| formula | symmetry | system | functional | remark | result |
|---|---|---|---|---|---|
| Ca2CrP3 | P-1 | -1% biaxial strain in the (001) plane | PBEsol+DMFT | - | largest lasting moment of a d shell in the paramagnet 0.480 μB; largest instantaneous moment of a d shell 2.011 μB; mass enhancement of the quasiparticles 1.352 |
| Sr$_{2}$CrO$_{2}$Cl$_{2}$ | I4/mmm | fixed Sr$_{2}$CoO$_{2}$Cl$_{2}$ cell | PBEsol+DMFT | - | largest lasting moment of a d shell in the paramagnet 3.841 μB; largest instantaneous moment of a d shell 3.905 μB |
| YCoGe | P6$_{3}$/mmc | - | PBEsol+DMFT | - | largest lasting moment of a d shell in the paramagnet 0.313 μB; largest instantaneous moment of a d shell 1.472 μB; mass enhancement of the quasiparticles 1.395 |
| Sc$_{2}$RuNi | P4/mmm | - | PBEsol+DMFT | - | largest lasting moment of a d shell in the paramagnet 0.038 μB; largest instantaneous moment of a d shell 1.424 μB; mass enhancement of the quasiparticles 1.091 |
| CrP$_{2}$ (chromium diphosphide) | P6$_{3}$/mmc | - | PBEsol+DMFT | - | largest lasting moment of a d shell in the paramagnet 0.049 μB; largest instantaneous moment of a d shell 1.913 μB |
| Ti$_{2}$MnIn | P4/mmm | at 8 GPa | PBEsol+DMFT | - | largest lasting moment of a d shell in the paramagnet 0.092 μB; largest instantaneous moment of a d shell 1.805 μB; mass enhancement of the quasiparticles 1.202 |
| Ba2SrRuSb2O6 | P-3m1 | - | PBEsol+DMFT | - | largest lasting moment of a d shell in the paramagnet 0.006 μB; largest instantaneous moment of a d shell 1.001 μB; mass enhancement of the quasiparticles 1.034 |
| Cs$_{2}$KPdCl$_{5}$F | Cm | - | PBEsol+DMFT | - | largest lasting moment of a d shell in the paramagnet 0.686 μB; largest instantaneous moment of a d shell 1.162 μB |
| hcp Nb | P63/mmc | - | PBEsol+DMFT | - | largest lasting moment of a d shell in the paramagnet 0.122 μB; largest instantaneous moment of a d shell 1.751 μB; mass enhancement of the quasiparticles 1.129 |
| LaVO$_{3}$ (lanthanum vanadite) | R$\bar{3}$c | - | PBEsol+DMFT | not the ground state | largest lasting moment of a d shell in the paramagnet 1.882 μB; largest instantaneous moment of a d shell 2.121 μB |
| Co$_{2}$Ni$_{3}$Al$_{2}$(100) | C2/m | 11.2-Å-thick slab | PBEsol+DMFT | - | largest lasting moment of a d shell in the paramagnet 1.292 μB; largest instantaneous moment of a d shell 1.698 μB; mass enhancement of the quasiparticles 3.007 |
| ZrTaNb$_{6}$ | Amm2 | sheared by +1.2% between the [001] and [010] axes | PBEsol+DMFT | - | largest lasting moment of a d shell in the paramagnet 0.172 μB; largest instantaneous moment of a d shell 1.755 μB; mass enhancement of the quasiparticles 1.097 |
| Pd6AuCu | P4/mmm | - | PBEsol+DMFT | - | largest lasting moment of a d shell in the paramagnet 0.122 μB; largest instantaneous moment of a d shell 0.704 μB; mass enhancement of the quasiparticles 1.176 |
| Mn$_{2}$IrCo$_{2}$PdAl$_{2}$ | Imma | - | PBEsol+DMFT | - | largest lasting moment of a d shell in the paramagnet 3.607 μB; largest instantaneous moment of a d shell 3.757 μB |
| CoPd$_{2}$Zn | P4mm | +1.5% equibiaxial strain in (001), other strain components zero | PBEsol+DMFT | - | largest lasting moment of a d shell in the paramagnet 1.612 μB; largest instantaneous moment of a d shell 1.834 μB |
| TaRhAuMn | I$\bar{4}$m2 | - | PBEsol+DMFT | - | largest lasting moment of a d shell in the paramagnet 2.898 μB; largest instantaneous moment of a d shell 3.212 μB |